Task: estimate the r²SCAN result for orthorhombic PdPS [Pbcn, no. 60].
Answer: e-ph coupling parameter for 0.1 doped holes per atom using the r²SCAN functional 0.35, Allen–Dynes log-average phonon frequency (0.1 holes/atom, r2SCAN) 8.3 meV, anisotropic T_c at a doping of 0.1 holes per atom (r2SCAN) 0.1 K and r2SCAN T_c for p-type doping of 0.1 holes per atom 0.1 K